Calculated properties

ReIrGa6 [Pmn21] by DFT-r2SCAN -> volume of the unit cell 289.8 Å³, number of atoms in the cell 16
beta-NiZn [Pm-3m] by HISS -> volume of the unit cell (2 atoms) 23.26 Å³